formula; space group; functional; E_form [eV/atom]
Ba3Sr2CaO6; No. 12; r2SCAN; -2.85
TiCdMg2; No. 123; LDA; 0.02
TaRu; P4/nmm; PET-MAD-S 1.6 (machine-learned potential); -0.20
C14 YbRu2; -; r2SCAN; -0.19